First-principles data

triclinic Ti₂Pd₃Mg₂O₁₂ (P1̄, triclinic) was studied in r²SCAN+U, where its mean linear CTE at 300 K (r2SCAN+U, full QHA) equals 8.2 10⁻⁶/K, its degree of cancellation of the positive thermal expansivity contribution by negative-γ phonon modes at T = 300 K (Hubbard-corrected r2SCAN) equals 0.00 %, its CLTE along the lowest-expansion direction (300 K, r2SCAN+U) equals 3.6 10⁻⁶/K and its largest principal coefficient of thermal expansion α_max at 300 K from r2SCAN+U equals 15.3 10⁻⁶/K.